First-principles data

Within r2SCAN+rVV10, Cd2TeSe in I-42d is found to have a cell volume of 501.6 Å³ and a number of formula units Z of 4.
Within r2SCAN, Cu3P in Pm-3m is found to have a cell volume of 81.80 Å³ and a number of formula units Z of 1.
Within HSE12, CaLaCo2Si4 in Amm2 is found to have a cell volume (16 atoms) of 273.0 Å³.
Within PBE, La₁₀MnGa₃ in P6₃/mmc is found to have a cell volume (28 atoms) of 866.6 Å³.
Within r2SCAN, CaAl₂TaS₆ in P1̄ is found to have a cell volume of 856.8 Å³, a number of formula units Z of 4 and a volume per atom of 21.42 Å³.
Within r2SCAN, ErOsSi in P6̄2m is found to have a cell volume of 152.7 Å³ and a number of atoms in the cell of 9.
Within PBEsol, Ti2CN in Cm is found to have a cell volume (24 atoms) of 229.9 Å³.
Cr4Al13Si4 in F-43m was studied in r2SCAN, where its cell volume equals 1273 Å³ and its number of atoms in the cell equals 84.
MgZn₂O₃ in Immm was studied in PBEsol, where its cell volume equals 115.1 Å³, its number of atoms in the cell equals 12 and its volume per atom equals 9.589 Å³.
Within PET-OMat-S (machine-learned potential), NiAuIn₄ in P4/mmm is found to have a cell volume of 134.1 Å³ and a number of atoms in the cell of 6.
Within MACE-MPA-0 (machine-learned potential), fcc silver is found to have a cell volume (4 atoms) of 72.07 Å³ and a volume per atom of 18.02 Å³.
Pt₄AgCdP in P4/mmm was studied in PBEsol, where its cell volume (Z = 1) equals 109.5 Å³ and its volume per atom equals 15.65 Å³.